DFT results

crystal; symmetry; theory; remark; result
HgTe; Pnma, no. 62; rev-vdW-DF2; -; "unit cell volume 255.8 Å³; number of formula units Z 4"
Sc₅AlN₆; P4/mmm, no. 123; r²SCAN; -; "unit cell volume (12 atoms) 132.3 Å³; volume per atom 11.02 Å³"
CuGa₂AsTe₂; F222, no. 22; vdW-DF2; -; "unit cell volume 724.9 Å³; number of formula units Z 4; volume per atom 30.21 Å³"
AgCuF₆; R-3, no. 148; HISS; -; unit cell volume (hexagonal axes, Z = 3) 305.5 Å³
La2PtAs2; P63/mmc; r²SCAN; -; unit cell volume (10 atoms) 254.5 Å³
CdHgZnSe₃; P3m1, no. 156; GGA-PBEsol; -; "unit cell volume 158.4 Å³; number of formula units Z 1"
BaSrZnTeO₆; F-43m, no. 216; PBEsol+U; -; "unit cell volume 507.5 Å³; number of atoms in the cell 40; volume per atom 12.69 Å³"
Rb₂CaH₂F₂; I4/mmm, no. 139; r2SCAN+rVV10; -; unit cell volume (14 atoms) 283.9 Å³
SrMgCu2As2; P-3m1; HSE; -; "unit cell volume (Z = 1) 115.5 Å³; volume per atom 19.25 Å³"
monoclinic PbCrO₄; -; r2SCAN0; -; "unit cell volume 350.2 Å³; number of formula units Z 4"
CuInGe₂O₆; R3, no. 146; r²SCAN; -; "unit cell volume (hexagonal axes) 323.3 Å³; number of atoms in the cell 30"
ferruccite (NaBF₄); Cmcm, no. 63; PBE+D3(BJ); -; "unit cell volume 289.3 Å³; number of atoms in the cell 24"
Mn₂NiAl₃; P4/mmm, no. 123; r²SCAN; doubtful; "unit cell volume 77.32 Å³; number of formula units Z 1"
ZnCdHgO₃; P1, no. 1; LDA; -; unit cell volume (12 atoms) 172.3 Å³
In2AlBAs4; Cm; PET-OMAD-S (machine-learned potential); -; unit cell volume (Z = 2) 364.1 Å³
LuYInGa; P4mm, no. 99; GGA-PBEsol; -; "unit cell volume 91.51 Å³; number of atoms in the cell 4; volume per atom 22.88 Å³"